{"formula": "Ca8Pd5AuZn2", "sg": "Fmm2", "case": "33% unlike-species pairs, Fmm2 ordering", "xc": "r²SCAN+SOC", "N(E) within ~0.4 eV of E_F [states/eV per atom]": 0.422}